First-principles data

- InCu₂GeTe₄ (I-42m): r²SCAN+rVV10 visible light transmittance of a 10 nm film 46 %, hyperbolic bandwidth 0.17 eV, mean ε2 over 800–2500 nm (interband only, no Drude term) 7.0
- Ca4YTe5 (I4/mmm): r²SCAN+rVV10 visible light transmittance of a 10 nm film 89 %, hyperbolic bandwidth 0.33 eV, mean ε2 over 800–2500 nm (interband only, no Drude term) 4.2
- Ba₆S₅F (C2/m): r²SCAN+rVV10 visible light transmittance of a 10 nm film 97 %, hyperbolic bandwidth 0.00 eV, mean ε2 over 800–2500 nm (interband only, no Drude term) 0.29
- Sc₄CaO₆ (Cmcm): r²SCAN visible light transmittance of a 10 nm film 89 %, hyperbolic bandwidth 0.69 eV, mean ε2 over 800–2500 nm (interband only, no Drude term) 8.2
- SnAg₂YCl₈ (P2/m): r²SCAN+rVV10 visible light transmittance of a 10 nm film 95 %, hyperbolic bandwidth 0.53 eV, mean ε2 over 800–2500 nm (interband only, no Drude term) 0.96
- Cr₃YBa₂O₈ (P4/mmm): r²SCAN+U visible light transmittance of a 10 nm film 82 %, hyperbolic bandwidth 0.19 eV, mean ε2 over 800–2500 nm (interband only, no Drude term) 0.53
- YLaPTe (R3m): r²SCAN+rVV10 visible light transmittance of a 10 nm film 55 %, hyperbolic bandwidth 0.58 eV, mean ε2 over 800–2500 nm (interband only, no Drude term) 3.4
- GaCu₂Sr (Pmmn): r²SCAN visible light transmittance of a 10 nm film 41 %, hyperbolic bandwidth 0.21 eV, mean ε2 over 800–2500 nm (interband only, no Drude term) 29